{"compound": "TmIn3(110)/perovskite CaSnO3(100)", "method": "r2SCAN+rVV10", "remark": "this method failed a lab check: work of separation", "work of separation W_sep [J/m2]": 2.23}
{"compound": "Fm-3m MgS(100) on Pnma YScO3(100)", "method": "r2SCAN+rVV10", "work of separation W_sep [J/m2]": 0.866, "closest atomic contact across the interface [angstrom]": 1.99, "dipole potential step across the interface [eV]": 0.462}
{"compound": "Fm-3m ZrN(100) on Pm-3m LuMg(100)", "method": "r2SCAN+rVV10", "work of separation W_sep [J/m2]": 2.18, "closest atomic contact across the interface [angstrom]": 2.31, "interfacial contact potential [eV]": -1.09}
{"compound": "Rh(111)/HfSiO4(101) interface", "method": "r2SCAN+rVV10", "remark": "this method failed a lab check: a work of adhesion's change between two substrates", "work of separation W_sep [J/m2]": 1.39, "work of adhesion (capped at twice the metal surface energy) [J/m2]": 1.39, "Young contact angle θY [deg]": 119}
{"compound": "TmMg(100)/WC(10-11)", "method": "r2SCAN+rVV10", "work of separation W_sep [J/m2]": 4.06, "closest atomic contact across the interface [angstrom]": 2.41, "interfacial contact potential [eV]": -1.06}
{"compound": "NbSb2(001)/tetragonal PbTiO3(100)", "method": "r2SCAN+rVV10", "remark": "this method failed a lab check: work of separation", "work of separation W_sep [J/m2]": 1.80}
{"compound": "Si3Ge(110) [diamond structure (100)]/ThOS(001)", "method": "r2SCAN+rVV10", "work of separation W_sep [J/m2]": 1.23, "closest atomic contact across the interface [angstrom]": 2.33, "dipole potential step across the interface [eV]": 0.01}
{"compound": "Pm-3m SrTl(100) on P63mc AlN(10-10)", "method": "r2SCAN+rVV10", "remark": "this method failed a lab check: work of separation", "work of separation W_sep [J/m2]": 1.37}
{"compound": "ScRh3(110)/ScAuSn(110)", "method": "r2SCAN+rVV10", "remark": "this method failed a lab check: work of separation", "work of separation W_sep [J/m2]": 3.81}
{"compound": "TaC(100)/Rb2O(111), lattice match 3", "method": "r2SCAN+rVV10", "remark": "this method failed a lab check: work of separation", "work of separation W_sep [J/m2]": 0.410}
{"compound": "In(101)/MgF2(100) interface", "method": "r2SCAN+rVV10", "remark": "this method failed a lab check: a work of adhesion's change between two substrates", "work of separation W_sep [J/m2]": 0.22, "work of adhesion (capped at twice the metal surface energy) [J/m2]": 0.22, "Young contact angle θY [deg]": 125}
{"compound": "LiO(11-20)/Si(110)", "method": "r2SCAN+rVV10", "work of separation W_sep [J/m2]": 5.38, "closest atomic contact across the interface [angstrom]": 1.64, "dipole potential step across the interface [eV]": -2.75}
{"compound": "CaF2(111)/BaPdS2(010)", "method": "r2SCAN+rVV10", "work of separation W_sep [J/m2]": 0.409, "closest atomic contact across the interface [angstrom]": 2.54, "dipole potential step across the interface [eV]": 0.312}
{"compound": "Pm-3m CsPbF3(100) on I4/mmm Ca2ZnN2(001)", "method": "r2SCAN+rVV10", "work of separation W_sep [J/m2]": 1.18, "closest atomic contact across the interface [angstrom]": 2.21, "dipole potential step across the interface [eV]": 1.22}
{"compound": "NaMgF3(001)/BiFeO3(11-20)", "method": "r2SCAN+rVV10", "work of separation W_sep [J/m2]": 1.73, "closest atomic contact across the interface [angstrom]": 1.99, "dipole potential step across the interface [eV]": -0.835}
{"compound": "cubic La(111)/Bi2Te2S(0001)", "method": "r2SCAN+rVV10", "remark": "this method failed a lab check: work of separation", "work of separation W_sep [J/m2]": 1.79}
{"compound": "TiN(100)/MoSe2(0001)", "method": "r2SCAN+rVV10", "remark": "this method failed a lab check: work of separation", "work of separation W_sep [J/m2]": 0.790}
{"compound": "F-43m ZnS(100) on C2/c BiO2(100)", "method": "r2SCAN+rVV10", "work of separation W_sep [J/m2]": 1.24, "closest atomic contact across the interface [angstrom]": 1.96, "dipole potential step across the interface [eV]": 1.52}
{"compound": "Ru(10-10)/Cu3Sn(001)", "method": "r2SCAN+rVV10", "work of separation W_sep [J/m2]": 4.26, "closest atomic contact across the interface [angstrom]": 2.67, "interfacial contact potential [eV]": 0.20}
{"compound": "RbMnF3(100)/cubic GeTe(100)", "method": "r2SCAN+rVV10", "work of separation W_sep [J/m2]": 0.54, "closest atomic contact across the interface [angstrom]": 2.90, "dipole potential step across the interface [eV]": 0.46}
{"compound": "NaBr(100)/CaTe(100)", "method": "r2SCAN+rVV10", "work of separation W_sep [J/m2]": 0.240, "closest atomic contact across the interface [angstrom]": 3.23, "dipole potential step across the interface [eV]": -0.565}
{"compound": "CaZn2As2(0001)/MgB9N(10-11)", "method": "r2SCAN+rVV10", "work of separation W_sep [J/m2]": 1.71, "closest atomic contact across the interface [angstrom]": 1.96, "dipole potential step across the interface [eV]": -0.306}
{"compound": "rhombohedral MoS2(0001)/SnSe2(0001)", "method": "r2SCAN+rVV10", "work of separation W_sep [J/m2]": 0.263, "closest atomic contact across the interface [angstrom]": 3.47, "dipole potential step across the interface [eV]": 0.0156}
{"compound": "P6/mmm LaCu2(10-10) on P4mm BaTiO3(210), fit 2", "method": "r2SCAN+rVV10", "remark": "this method failed a lab check: work of separation", "work of separation W_sep [J/m2]": 1.98}